DFT results

Compound & Case & Theory & Lowest optical phonon at the zone centre (negative if imaginary) [cm⁻¹] \\
\hline
hexagonal nickel nitride & -1.2% biaxial strain in the (10-10) plane & PET-OMAD-S (machine-learned potential) & 162.2 \\